Within r²SCAN+rVV10, melt-quenched amorphous SnO2–ZnO (57 mol% SnO2, 43 mol% ZnO) (remark: a learned potential made the glass) is found to have a harmonic vibrational heat capacity per unit mass at 100 K of 0.179 J/g·K, a harmonic vibrational heat capacity per unit mass at 150 K of 0.262 J/g·K, a harmonic vibrational heat capacity per unit mass at 200 K of 0.327 J/g·K, a harmonic vibrational heat capacity per unit mass at 250 K of 0.374 J/g·K, a harmonic vibrational heat capacity per unit mass at room temperature of 0.409 J/g·K and a harmonic vibrational heat capacity per unit mass at 400 K of 0.453 J/g·K. melt-quenched amorphous (HfO2)0.701(Ta2O5)0.162(La2O3)0.136 was studied in r²SCAN+rVV10 (remark: a learned potential made the glass), where its harmonic vibrational heat capacity per unit mass at 100 K equals 0.127 J/g·K, its harmonic vibrational heat capacity per unit mass at 150 K equals 0.184 J/g·K, its harmonic vibrational heat capacity per unit mass at 200 K equals 0.228 J/g·K, its harmonic vibrational heat capacity per unit mass at 250 K equals 0.260 J/g·K, its harmonic vibrational heat capacity per unit mass at room temperature equals 0.284 J/g·K and its harmonic vibrational heat capacity per unit mass at 400 K equals 0.315 J/g·K. a-Co60Al19Si7B14 (at.%) was studied in r2SCAN meta-GGA (remark: a learned potential made the glass), where its harmonic vibrational heat capacity per unit mass at 100 K equals 0.237 J/g·K, its harmonic vibrational heat capacity per unit mass at 150 K equals 0.347 J/g·K, its harmonic vibrational heat capacity per unit mass at 200 K equals 0.415 J/g·K, its harmonic vibrational heat capacity per unit mass at 250 K equals 0.458 J/g·K, its harmonic vibrational heat capacity per unit mass at room temperature equals 0.486 J/g·K and its harmonic vibrational heat capacity per unit mass at 400 K equals 0.518 J/g·K. Within r²SCAN+rVV10, melt-quenched amorphous (SiO2)0.958(Al2O3)0.042 (remark: a learned potential made the glass; the cells have voids) is found to have a harmonic vibrational heat capacity per unit mass at 100 K of 0.259 J/g·K, a harmonic vibrational heat capacity per unit mass at 150 K of 0.410 J/g·K, a harmonic vibrational heat capacity per unit mass at 200 K of 0.538 J/g·K, a harmonic vibrational heat capacity per unit mass at 250 K of 0.646 J/g·K, a harmonic vibrational heat capacity per unit mass at room temperature of 0.737 J/g·K and a harmonic vibrational heat capacity per unit mass at 400 K of 0.877 J/g·K. melt-quenched amorphous (SiO2)0.645(B2O3)0.29(TiO2)0.065 was studied in r²SCAN+rVV10 (remark: a learned potential made the glass; the cells have voids), where its harmonic vibrational heat capacity per unit mass at 100 K equals 0.292 J/g·K, its harmonic vibrational heat capacity per unit mass at 150 K equals 0.440 J/g·K, its harmonic vibrational heat capacity per unit mass at 200 K equals 0.569 J/g·K, its harmonic vibrational heat capacity per unit mass at 250 K equals 0.681 J/g·K, its harmonic vibrational heat capacity per unit mass at room temperature equals 0.778 J/g·K and its harmonic vibrational heat capacity per unit mass at 400 K equals 0.932 J/g·K. Within r²SCAN+rVV10, amorphous Ge17In12Te71 (remark: a learned potential made the glass) is found to have a harmonic vibrational heat capacity per unit mass at 500 K of 0.212 J/g·K and a harmonic vibrational heat capacity per unit mass at 600 K of 0.212 J/g·K. Within r²SCAN+rVV10, melt-quenched amorphous (SiO2)0.974(La2O3)0.026 (remark: a learned potential made the glass; the cells have voids) is found to have a harmonic vibrational heat capacity per unit mass at 100 K of 0.248 J/g·K, a harmonic vibrational heat capacity per unit mass at 150 K of 0.385 J/g·K, a harmonic vibrational heat capacity per unit mass at 200 K of 0.501 J/g·K, a harmonic vibrational heat capacity per unit mass at 250 K of 0.599 J/g·K, a harmonic vibrational heat capacity per unit mass at room temperature of 0.681 J/g·K and a harmonic vibrational heat capacity per unit mass at 400 K of 0.808 J/g·K. Within r²SCAN+rVV10, amorphous Hf64Si36 oxide (remark: a learned potential made the glass) is found to have a harmonic vibrational heat capacity per unit mass at 500 K of 0.408 J/g·K and a harmonic vibrational heat capacity per unit mass at 600 K of 0.426 J/g·K. melt-quenched amorphous (SiO2)0.83(B2O3)0.14(P2O5)0.029 was studied in r²SCAN+rVV10 (remark: a learned potential made the glass; the cells have voids), where its harmonic vibrational heat capacity per unit mass at 100 K equals 0.276 J/g·K, its harmonic vibrational heat capacity per unit mass at 150 K equals 0.424 J/g·K, its harmonic vibrational heat capacity per unit mass at 200 K equals 0.551 J/g·K, its harmonic vibrational heat capacity per unit mass at 250 K equals 0.661 J/g·K, its harmonic vibrational heat capacity per unit mass at room temperature equals 0.756 J/g·K and its harmonic vibrational heat capacity per unit mass at 400 K equals 0.905 J/g·K. melt-quenched amorphous (Ta2O5)0.613(HfO2)0.319(La2O3)0.067 was studied in r²SCAN+rVV10 (remark: a learned potential made the glass), where its harmonic vibrational heat capacity per unit mass at 100 K equals 0.129 J/g·K, its harmonic vibrational heat capacity per unit mass at 150 K equals 0.186 J/g·K, its harmonic vibrational heat capacity per unit mass at 200 K equals 0.230 J/g·K, its harmonic vibrational heat capacity per unit mass at 250 K equals 0.264 J/g·K, its harmonic vibrational heat capacity per unit mass at room temperature equals 0.289 J/g·K and its harmonic vibrational heat capacity per unit mass at 400 K equals 0.322 J/g·K. melt-quenched amorphous (In2O3)0.481(WO3)0.267(GeO2)0.163(SiO2)0.089 was studied in r²SCAN+rVV10 (remark: a learned potential made the glass), where its harmonic vibrational heat capacity per unit mass at 100 K equals 0.167 J/g·K, its harmonic vibrational heat capacity per unit mass at 150 K equals 0.238 J/g·K, its harmonic vibrational heat capacity per unit mass at 200 K equals 0.292 J/g·K, its harmonic vibrational heat capacity per unit mass at 250 K equals 0.333 J/g·K, its harmonic vibrational heat capacity per unit mass at room temperature equals 0.363 J/g·K and its harmonic vibrational heat capacity per unit mass at 400 K equals 0.404 J/g·K. amorphous Zn76Hf24 oxide was studied in r²SCAN+rVV10 (remark: a learned potential made the glass), where its harmonic vibrational heat capacity per unit mass at 500 K equals 0.454 J/g·K and its harmonic vibrational heat capacity per unit mass at 600 K equals 0.466 J/g·K. amorphous Cu61Si39 was studied in r2SCAN meta-GGA (remark: a learned potential made the glass; some cells are partly ordered), where its harmonic vibrational heat capacity per unit mass at 500 K equals 0.485 J/g·K and its harmonic vibrational heat capacity per unit mass at 600 K equals 0.490 J/g·K. Within r2SCAN meta-GGA, amorphous Zr66Ni34 (remark: a learned potential made the glass) is found to have a harmonic vibrational heat capacity per unit mass at 500 K of 0.306 J/g·K and a harmonic vibrational heat capacity per unit mass at 600 K of 0.308 J/g·K. amorphous Si55B29H11C5 at 2.268 g/cm³ was studied in r²SCAN+rVV10 (remark: a learned potential made the glass), where its harmonic vibrational heat capacity per unit mass at 500 K equals 1.05 J/g·K and its harmonic vibrational heat capacity per unit mass at 600 K equals 1.11 J/g·K. amorphous Sb38S24Te24Se14 was studied in r²SCAN+rVV10 (remark: a learned potential made the glass), where its harmonic vibrational heat capacity per unit mass at 100 K equals 0.194 J/g·K, its harmonic vibrational heat capacity per unit mass at 150 K equals 0.224 J/g·K, its harmonic vibrational heat capacity per unit mass at 200 K equals 0.238 J/g·K, its harmonic vibrational heat capacity per unit mass at 250 K equals 0.245 J/g·K, its harmonic vibrational heat capacity per unit mass at room temperature equals 0.250 J/g·K and its harmonic vibrational heat capacity per unit mass at 400 K equals 0.254 J/g·K.